Calculated properties

## HfTaAs [Pnma]
r²SCAN results
density of states at the Fermi energy: 0.46 per eV per atom

## HfTi2Pd4Sb4 [I-42m], at 600 K
r²SCAN results
percentage ratio of third-order to harmonic forces under classical thermal sampling: 23
four-phonon percentage of the total scattering rate of heat-carrying phonons: 7
wave-like tunneling share of κL in percent: 3

## IrF4 [Fdd2]
r²SCAN results
V/N: 12.8 Å³/atom

## NiCu₂RbCl₈ [P3̄, #147]
r²SCAN+U+rVV10 results
density of states at the Fermi energy: 0.48 per eV per atom

## NaKRbP [P6₃mc, #186]
HSE results
lowest zone-center optical phonon frequency (negative if imaginary): 52.50 cm^-1

## Zn₃Ni₂Sc₂ [C2/m, #12]
r²SCAN results
C44: 80.9 GPa
C55: 54.5 GPa
C66: 32.6 GPa
C15: -5.5 GPa
C25: 3.9 GPa
C35: 16.9 GPa

## tin carbide (SnC) [P4₂/mnm, #136], under uniaxial strain of +1% in the [001] direction, other dimensions fixed
r²SCAN results
lowest zone-center optical phonon frequency (negative if imaginary): 51.00 cm^-1

## Y₄N₂Te₂S [C2/m, #12]
r²SCAN results
rms displacement of Y along the a axis at 298 K: 0.083 Å
rms displacement u_rms of Y along [010] at T = 298 K: 0.076 Å
r.m.s. amplitude of thermal vibration of Y along the c-axis at T = 298 K: 0.080 Å
rms displacement of N along the a axis at 298 K: 0.090 Å
rms displacement u_rms of N along [010] at T = 298 K: 0.080 Å
r.m.s. amplitude of thermal vibration of N along the c-axis at T = 298 K: 0.085 Å